Computed values

Ti5ReOs4 (space group R-3m, rhombohedral) by phonons alone in PBEsol, at 300 K => mean free path of electrons at 300 K 32.4 nm
Ti4Be5Si3 (space group P2/m) by phonons alone in PBEsol, at 300 K => mean free path of electrons at 300 K 10.5 nm